DFT results

We ran r2SCAN with spin-orbit coupling, self-consistent on Fe₉Pd₉Pt₈ [P4/m] and found that its MCA constant K from self-consistent r2SCAN calculations is 4.07 MJ/m³ and its magnetocrystalline anisotropy energy per magnetic site in r2SCAN with self-consistent spin-orbit coupling is 1.047 meV.